DFT results

At the DFT (r2SCAN) level, Al3InSb4 (P-43m) shows a unit-cell volume of 246.7 Å³, a number of formula units Z of 1 and a volume per atom of 30.84 Å³.

According to rev-vdW-DF2, Pb8S7Se (Fmm2) has a volume of the unit cell (64 atoms) of 1686 Å³.

At the OFR2 level, Al3PAs2 (P-3m1) shows a unit-cell volume (6 atoms) of 104.3 Å³.

According to DFT (r2SCAN), Ba2Au2GaP (P-6m2) has a volume of the conventional unit cell (Z = 1) of 163.6 Å³ and a volume per atom of 27.27 Å³.

According to MACE-MPA-0 (machine-learned potential), KNaFeF4 (Fmm2) has a unit cell volume of 448.5 Å³, a number of atoms in the cell of 28 and a volume per atom of 16.02 Å³.

According to DFT (r2SCAN), Ag2CdSiSe3S (Cm) has a conventional cell volume (16 atoms) of 396.5 Å³.

According to MACE-MPA-0 (machine-learned potential), NaMnSb (P4/nmm) (remark: not the ground state) has a volume of the conventional unit cell (6 atoms) of 144.5 Å³ and a volume per atom of 24.08 Å³.

According to DFT (r2SCAN), Zr2SiN4 (P21/m) has a volume of the conventional unit cell (14 atoms) of 176.8 Å³.

At the DFT (r2SCAN) level, Pd4Au3Al2 (C2/m) shows a unit cell volume (18 atoms) of 280.8 Å³ and a volume per atom of 15.60 Å³.

According to DFT-PBEsol, Cd3SSe2 (Immm) has a unit cell volume of 258.4 Å³, a number of atoms in the cell of 12 and a volume per atom of 21.54 Å³.

At the BEEF-vdW level, FeSi-type CrSi shows a unit cell volume (Z = 4) of 97.04 Å³ and a volume per atom of 12.13 Å³.

At the DFT (r2SCAN) level, MgIrIn (Pmmm) shows a unit-cell volume (3 atoms) of 61.32 Å³ and a volume per atom of 20.44 Å³.

According to DFT (r2SCAN), Zr5Tl (Cmmm) has a unit-cell volume of 274.4 Å³ and a number of formula units Z of 2.

At the MACE-MPA-0 (machine-learned potential) level, Co2Al2SiGe (Imma) shows a cell volume of 330.5 Å³, a number of formula units Z of 4 and a volume per atom of 13.77 Å³.

At the hybrid DFT (HSE06) level, CsPbI3 (R-3c) shows a unit cell volume (hexagonal axes) of 1503 Å³ and a number of atoms in the cell of 30.

At the r²SCAN+rVV10 level, Sb3NF6 (R3) shows a conventional cell volume (hexagonal axes, 30 atoms) of 552.9 Å³ and a volume per atom of 18.43 Å³.

According to optB88-vdW, α-La has a unit cell volume of 143.4 Å³ and a number of atoms in the cell of 4.

According to hybrid DFT (HSE06), Zn2PtO4 (P4122) has a unit cell volume (Z = 4) of 311.6 Å³.

At the DFT (r2SCAN) level, Li5TiB4 (R-3m) shows a cell volume (hexagonal axes, 30 atoms) of 402.6 Å³.

At the DFT-PBEsol level, FrRb2Ag3P2 (R-3m) shows a cell volume V (hexagonal axes) of 685.9 Å³ and a number of formula units Z of 3.

According to r²SCAN+rVV10, YCoSi (Pnma) has a unit cell volume (12 atoms) of 199.3 Å³ and a volume per atom of 16.61 Å³.

At the PET-OMat-S (machine-learned potential) level, La2FeCoSi2 (P-4m2) shows a cell volume V (Z = 1) of 119.3 Å³.

At the r²SCAN+U level, PbMn2F6 (Pmn21) shows a volume of the conventional unit cell of 280.6 Å³, a number of formula units Z of 2 and a volume per atom of 15.59 Å³.

At the DFT (r2SCAN) level, LiAgZnF4 (Imma) shows a conventional cell volume (28 atoms) of 354.2 Å³.

At the DFT (r2SCAN) level, ScAuO2 (R-3m) shows a conventional cell volume (hexagonal axes) of 166.8 Å³ and a number of formula units Z of 3.

At the DFT-PBE level, V3Nb2C5 (I4/mmm) shows a conventional cell volume of 200.6 Å³, a number of formula units Z of 2 and a volume per atom of 10.03 Å³.

According to DFT (r2SCAN), Cu3AuB4Se8 (P-4) has a cell volume V of 279.4 Å³ and a number of atoms in the cell of 16.

According to EAM (force field), TiPtAuCu (I-4m2) has a unit cell volume (Z = 2) of 120.8 Å³ and a volume per atom of 15.10 Å³.

According to DFT (LDA), Zn2SSe (R3m) has a unit cell volume (hexagonal axes) of 485.5 Å³, a number of formula units Z of 6 and a volume per atom of 20.23 Å³.

According to rSCAN, Pb2SnZnSe4 (P4/mmm) has a unit-cell volume of 213.3 Å³ and a number of formula units Z of 1.

At the MACE-MPA-0 (machine-learned potential) level, CuO2 (Fd-3m) shows a cell volume V of 557.6 Å³ and a number of atoms in the cell of 48.

At the GFN1-xTB (tight binding) level, Ge7C (P-43m) shows a unit cell volume (8 atoms) of 170.1 Å³.